We ran r2SCAN on ZrNi2Cu (Pmmn) and found that its net magnetic moment per f.u. is 0.00 μ_B.
We ran r2SCAN on rhombohedral GeHf15O56Y16 (R-3m, no. 166) and found that its net magnetic moment per f.u. is 0.00 μ_B.
We ran r2SCAN on rhombohedral O2Si (R32, no. 155) and found that its net magnetic moment per f.u. is 0.00 μ_B.
We ran r2SCAN on VNi5Ge3 (P63/mcm) and found that its net magnetic moment per f.u. is 0.00 μ_B.
We ran r2SCAN on tetragonal NiSb2Ti4 (I4/mcm, no. 140) and found that its net magnetic moment per f.u. is 0.00 μ_B.
When Ca4Cr2O7 (Cmce) is calculated with PBE+U, the net magnetic moment per f.u. is 0.00 μ_B.
When tetragonal Au2BeSiTe4 (I-4, no. 82) is calculated with r2SCAN+rVV10, the net magnetic moment per f.u. is 0.00 μ_B.
When tetragonal CsCuF3 (I4/mcm, no. 140) is calculated with r2SCAN+U, the net magnetic moment per f.u. is 0.00 μ_B.
We ran r2SCAN on orthorhombic CoFe3Ge4Y2 (C222, no. 21) (remark: the magnetic order is undecided) and found that its net magnetic moment per f.u. is 0.00 μ_B.
When tetragonal Br4I2SeTl2 (I4/m, no. 87) is calculated with r2SCAN+rVV10, the net magnetic moment per f.u. is 0.00 μ_B.
When orthorhombic MgO4Te (Cmmm, no. 65) is calculated with r2SCAN, the net magnetic moment per f.u. is 0.00 μ_B.
When trigonal Ba3O14P2TeZn3 (P321, no. 150) is calculated with r2SCAN, the net magnetic moment per f.u. is 0.00 μ_B.
We ran r2SCAN on orthorhombic Rb2S4SeThZn2 (Cmc21, no. 36) and found that its net magnetic moment per f.u. is 0.00 μ_B.
When rhombohedral AlFe4LiO8 (R3m, no. 160) is calculated with r2SCAN, the net magnetic moment per f.u. is 10.00 μ_B.
When monoclinic CaCoF6Na (C2/c, no. 15) is calculated with PBE+U (remark: another spin order may be lower), the net magnetic moment per f.u. is 4.00 μ_B.
When cubic Cu3Mg4O12Zr (Im-3, no. 204) is calculated with r2SCAN (remark: the magnetic order is undecided), the net magnetic moment per f.u. is 3.0 μ_B.